Simulation summary

| Formula | Space group | Method | Volume of the unit cell (hexagonal axes) [Å³] | Number of formula units Z | Volume per atom [Å³] |
|---|---|---|---|---|---|
| LuZr2B6 | #166 | PBEsol | 278.6 | 3 | 10.32 |